Computed values

crystal	symmetry	theory	result
In2ZnCoLa6	#148	r²SCAN	distance to the convex hull 88 meV/atom; atomization energy per atom 3.76 eV atom⁻¹; N(E_F) 0.60 per eV per atom; bare linear specific-heat coefficient γ_b 14.1 mJ/(mol K²); crystal density 6.77 g/cc
BiEu2H	#129	r2SCAN+rVV10	distance to the convex hull 0.0 meV/atom; atomization energy per atom 3.42 eV atom⁻¹; N(E_F) 0.35 per eV per atom; bare linear specific-heat coefficient γ_b 3.28 mJ/(mol K²); crystal density 8.39 g/cc; formation energy with SOC -0.991 eV atom⁻¹
AuPdNb	#107	r²SCAN	distance to the convex hull 88 meV/atom; atomization energy per atom 4.91 eV atom⁻¹; N(E_F) 0.72 per eV per atom; bare linear specific-heat coefficient γ_b 5.10 mJ/(mol K²); crystal density 13.27 g/cc; formation energy with SOC -0.268 eV atom⁻¹
CaNi12P6	R-3m	r²SCAN	distance to the convex hull 98 meV/atom; atomization energy per atom 4.64 eV atom⁻¹; N(E_F) 0.61 per eV per atom; bare linear specific-heat coefficient γ_b 27.4 mJ/(mol K²); crystal density 6.48 g/cc
AuPtY2	#225	r²SCAN	distance to the convex hull 71 meV/atom; atomization energy per atom 5.43 eV atom⁻¹; N(E_F) 0.61 per eV per atom; bare linear specific-heat coefficient γ_b 5.80 mJ/(mol K²); crystal density 10.73 g/cc; formation energy with SOC -1.087 eV atom⁻¹
Al3CuMg2	#194	r²SCAN	distance to the convex hull 15 meV/atom; atomization energy per atom 3.13 eV atom⁻¹; N(E_F) 0.34 per eV per atom; bare linear specific-heat coefficient γ_b 4.74 mJ/(mol K²); crystal density 3.18 g/cc
ZnCaSi	#194	r²SCAN	distance to the convex hull 0.0 meV/atom; atomization energy per atom 3.27 eV atom⁻¹; N(E_F) 0.14 per eV per atom; bare linear specific-heat coefficient γ_b 0.96 mJ/(mol K²); crystal density 3.51 g/cc
InAu5Pd2	#55	r²SCAN	distance to the convex hull 9 meV/atom; atomization energy per atom 3.69 eV atom⁻¹; N(E_F) 0.25 per eV per atom; bare linear specific-heat coefficient γ_b 4.64 mJ/(mol K²); crystal density 15.91 g/cc; formation energy with SOC -0.232 eV atom⁻¹
Al2Sr3Si2	#71	r²SCAN	distance to the convex hull 0.0 meV/atom; atomization energy per atom 3.61 eV atom⁻¹; N(E_F) 0.27 per eV per atom; bare linear specific-heat coefficient γ_b 4.48 mJ/(mol K²); crystal density 3.16 g/cc
Mg3Ag2Zn2P4	P-3m1	r²SCAN	distance to the convex hull 200 meV/atom; atomization energy per atom 2.78 eV atom⁻¹; N(E_F) 0.09 per eV per atom; bare linear specific-heat coefficient γ_b 2.3 mJ/(mol K²); crystal density 4.55 g/cc
ZnCo4Zr	#216	r²SCAN	distance to the convex hull 14 meV/atom; atomization energy per atom 4.51 eV atom⁻¹; N(E_F) 1.15 per eV per atom; bare linear specific-heat coefficient γ_b 16.26 mJ/(mol K²); crystal density 8.37 g/cc
Sc5ON4	#71	r²SCAN	distance to the convex hull 4 meV/atom; atomization energy per atom 6.67 eV atom⁻¹; N(E_F) 0.14 per eV per atom; bare linear specific-heat coefficient γ_b 3.4 mJ/(mol K²); crystal density 4.37 g/cc